Computed values

At the r2SCAN level, TbTiGe (I4/mmm) shows a density of states at the Fermi energy of 0.45 per eV per atom. According to SOGGA11, a C_As center (site 2 of 3) in In6N2PAs3 (P1, no. 1) (1/6 substitution) has a ΔE_sub of 2.74 eV. At the r2SCAN level, ordered Sr1.5Ca1.5Ru2O7 (P1, no. 1) shows a mean Bader effective charge Q_B of Sr of 1.61 e, a mean Bader effective charge Q_B of Ca of 1.59 e, a mean Bader effective charge Q_B of Ru of 1.82 e and a mean Bader effective charge Q_B of O of -1.21 e. At the LDA level, a V_Se^{0} center (site 3 of 3) in ordered GaTe0.5Se0.375S0.125 (P1, no. 1) (32-site supercell, all Δμ = 0 relative to the elemental phases) (remark: doubtful: it includes the strain energy of another functional's geometry) shows an E_f of 2.93 eV.